## ScAgGa4 (space group Immm)
r2SCAN results
per-atom electron population of the occupied Sc(3d) states: 2.0
band center ε_3d − EF of occupied Sc states: -1.84 eV
per-atom electron population of the occupied Ag(4d) states: 9.8
band center ε_4d − EF of occupied Ag states: -5.11 eV
per-atom electron population of the occupied Ga(4s) states: 1.1
band center ε_4s − EF of occupied Ga states: -6.49 eV

## Sc2RuZn4 (space group P4/nmm)
r2SCAN results
per-atom electron population of the occupied Sc(3d) states: 2.2
band center ε_3d − EF of occupied Sc states: -1.98 eV
per-atom electron population of the occupied Ru(4d) states: 7.9
band center ε_4d − EF of occupied Ru states: -2.14 eV
per-atom electron population of the occupied Zn(3d) states: 9.9
band center ε_3d − EF of occupied Zn states: -7.44 eV

## AgMg3(CO3)4 (space group C2)
r2SCAN results
per-atom electron population of the occupied Ag(4d) states: 9.5
VBM-referenced center of mass of the occupied Ag 4d partial DOS: -2.28 eV
per-atom electron population of the occupied C(2p) states: 1.4
VBM-referenced center of mass of the occupied C 2p partial DOS: -6.27 eV
per-atom electron population of the occupied O(2p) states: 4.9
VBM-referenced center of mass of the occupied O 2p partial DOS: -3.44 eV

## Sr(PF6)2 (strontium hexafluorophosphate) (space group P-4m2)
r2SCAN+rVV10 results
per-atom electron population of the occupied P(3p) states: 0.8
VBM-referenced center of mass of the occupied P 3p partial DOS: -5.26 eV
per-atom electron population of the occupied F(2p) states: 5.5
VBM-referenced center of mass of the occupied F 2p partial DOS: -2.22 eV

## NaTl2WF6 (space group C2/m)
r2SCAN+U results
per-atom electron population of the occupied Tl(6s) states: 1.9
VBM-referenced center of mass of the occupied Tl 6s partial DOS: -4.19 eV
per-atom electron population of the occupied Tl(6p) states: 0.4
VBM-referenced center of mass of the occupied Tl 6p partial DOS: -5.23 eV
per-atom electron population of the occupied W(5d) states: 3.8
VBM-referenced center of mass of the occupied W 5d partial DOS: -2.50 eV

## Pt3Zn10 (space group Cm)
r2SCAN results
per-atom electron population of the occupied Pt(5d) states: 9.4
band center ε_5d − EF of occupied Pt states: -3.73 eV
per-atom electron population of the occupied Zn(3d) states: 10
band center ε_3d − EF of occupied Zn states: -7.66 eV

## Sr2MgGa3Ge4 (space group P-4m2)
r2SCAN results
per-atom electron population of the occupied Ga(4s) states: 1.2
band center ε_4s − EF of occupied Ga states: -6.97 eV
per-atom electron population of the occupied Ga(4p) states: 2.2
band center ε_4p − EF of occupied Ga states: -4.36 eV
per-atom electron population of the occupied Ge(4s) states: 1.5
band center ε_4s − EF of occupied Ge states: -8.57 eV

## C10H8Cl4N2Zn (space group P-1)
r2SCAN+rVV10 results
per-atom electron population of the occupied N(2p) states: 3.6
VBM-referenced center of mass of the occupied N 2p partial DOS: -4.35 eV
per-atom electron population of the occupied H(1s) states: 0.7
VBM-referenced center of mass of the occupied H 1s partial DOS: -5.62 eV
per-atom electron population of the occupied Zn(3d) states: 10
VBM-referenced center of mass of the occupied Zn 3d partial DOS: -4.54 eV

## Yb3Ag2Al7 (space group R-3m)
r2SCAN results
per-atom electron population of the occupied Al(3p) states: 2.2
band center ε_3p − EF of occupied Al states: -3.23 eV

## KCuZrTe2S (space group Cmcm)
r2SCAN+rVV10 results
per-atom electron population of the occupied Te(5s) states: 1.8
band center ε_5s − EF of occupied Te states: -11.36 eV
per-atom electron population of the occupied Te(5p) states: 4.7
band center ε_5p − EF of occupied Te states: -2.84 eV
per-atom electron population of the occupied S(3p) states: 4.9
band center ε_3p − EF of occupied S states: -4.04 eV

## La2Rh2Cd (space group P4/mbm)
r2SCAN results
per-atom electron population of the occupied La(5d) states: 2.2
band center ε_5d − EF of occupied La states: -2.26 eV
per-atom electron population of the occupied La(4f) states: 0.2
band center ε_4f − EF of occupied La states: -1.70 eV
per-atom electron population of the occupied Rh(4d) states: 8.5
band center ε_4d − EF of occupied Rh states: -2.09 eV

## Ba4BiSbO (space group Cmcm)
r2SCAN+rVV10 results
per-atom electron population of the occupied Ba(5p) states: 5.9
VBM-referenced center of mass of the occupied Ba 5p partial DOS: -13.44 eV
per-atom electron population of the occupied Bi(6s) states: 1.8
VBM-referenced center of mass of the occupied Bi 6s partial DOS: -9.41 eV
per-atom electron population of the occupied Bi(6p) states: 4.8
VBM-referenced center of mass of the occupied Bi 6p partial DOS: -0.92 eV

## TmSb (space group Fm-3m)
r2SCAN+rVV10 results
per-atom electron population of the occupied Tm(5d) states: 2.0
per-atom electron population of the occupied Sb(5s) states: 1.5
band center ε_5s − EF of occupied Sb states: -9.29 eV
per-atom electron population of the occupied Sb(5p) states: 3.9
band center ε_5p − EF of occupied Sb states: -2.42 eV

## ZnMnSnO4 (space group P4122)
r2SCAN+U results
per-atom electron population of the occupied Zn(3d) states: 9.9
VBM-referenced center of mass of the occupied Zn 3d partial DOS: -5.31 eV
per-atom electron population of the occupied Mn(3d) states: 5.2
VBM-referenced center of mass of the occupied Mn 3d partial DOS: -2.30 eV
per-atom electron population of the occupied Sn(5s) states: 0.7
VBM-referenced center of mass of the occupied Sn 5s partial DOS: -7.52 eV

## Sr2Pb(OH)8 (space group P21/c)
r2SCAN results
per-atom electron population of the occupied Pb(6s) states: 0.9
VBM-referenced center of mass of the occupied Pb 6s partial DOS: -7.03 eV
per-atom electron population of the occupied Pb(6p) states: 1.0
VBM-referenced center of mass of the occupied Pb 6p partial DOS: -3.39 eV
per-atom electron population of the occupied O(2p) states: 5.1
VBM-referenced center of mass of the occupied O 2p partial DOS: -1.93 eV

## Cr2VTe4 (space group Cm)
r2SCAN results
per-atom electron population of the occupied Te(5p) states: 4.5
band center ε_5p − EF of occupied Te states: -3.11 eV

## GdZnAl (space group P63/mmc)
r2SCAN results
per-atom electron population of the occupied Al(3p) states: 2.7
band center ε_3p − EF of occupied Al states: -2.04 eV

## La2YbRhO6 (space group P21/c)
r2SCAN results
per-atom electron population of the occupied Yb(4f) states: 13.1
VBM-referenced center of mass of the occupied Yb 4f partial DOS: -1.64 eV
per-atom electron population of the occupied Rh(4d) states: 7.3
VBM-referenced center of mass of the occupied Rh 4d partial DOS: -2.25 eV
per-atom electron population of the occupied O(2p) states: 4.8
VBM-referenced center of mass of the occupied O 2p partial DOS: -3.42 eV

## YRuIrB2 (space group I-4m2)
r2SCAN results
per-atom electron population of the occupied B(2p) states: 2.4
band center ε_2p − EF of occupied B states: -3.93 eV

## Ca2InVO6 (space group P21/c)
r2SCAN results
per-atom electron population of the occupied O(2p) states: 5.0
VBM-referenced center of mass of the occupied O 2p partial DOS: -1.79 eV

## TiCrMnIr (space group F-43m)
r2SCAN results
per-atom electron population of the occupied Ti(3d) states: 3.0
band center ε_3d − EF of occupied Ti states: -2.48 eV
per-atom electron population of the occupied Cr(3d) states: 5.1
band center ε_3d − EF of occupied Cr states: -2.63 eV
per-atom electron population of the occupied Mn(3d) states: 5.5
band center ε_3d − EF of occupied Mn states: -3.37 eV

## Y6RhSn2 (space group P-62m)
r2SCAN results
per-atom electron population of the occupied Sn(5p) states: 3.2
band center ε_5p − EF of occupied Sn states: -2.00 eV

## Y2IrAuC (space group P4/mmm)
r2SCAN results
per-atom electron population of the occupied Y(4d) states: 2.0
band center ε_4d − EF of occupied Y states: -2.98 eV
per-atom electron population of the occupied Ir(5d) states: 7.6
band center ε_5d − EF of occupied Ir states: -3.32 eV
per-atom electron population of the occupied Au(5d) states: 9.6
band center ε_5d − EF of occupied Au states: -4.80 eV

## Ag3Ge4Te8 (space group C2/m)
r2SCAN+rVV10 results
per-atom electron population of the occupied Ag(4d) states: 9.8
band center ε_4d − EF of occupied Ag states: -4.66 eV
per-atom electron population of the occupied Ge(4s) states: 1.7
band center ε_4s − EF of occupied Ge states: -7.90 eV
per-atom electron population of the occupied Ge(4p) states: 2.3
per-atom electron population of the occupied Te(5s) states: 1.8